First-principles data

CsRbKAt3 in C2/m by HSE06 => mean interatomic distance between potassium and its 6 nearest neighbouring atoms 3.734 angstrom, mean interatomic distance between rubidium and its 6 nearest neighbouring atoms 3.792 angstrom